DFT results

According to r²SCAN, monoclinic Ce2 N2 Pu1 Sb2 (C2/m) has a formation enthalpy of -1.38 eV atom⁻¹.
At the Boltzmann equation in the hybrid HSE06 level, O'3-sodium nickel oxide (C2/m) (temperature: 300) (remark: without scattering by spins) shows a direction-averaged lattice thermal conductivity κ_lat at room temperature from the HSE06 phonon BTE of 17.52 W/(m·K), a lattice thermal conductivity along the least conductive direction at room temperature (BTE, HSE06) of 7.72 W/(m·K) and a lattice thermal conductivity anisotropy ratio κ_max/κ_min at room temperature (BTE, HSE06) of 4.25.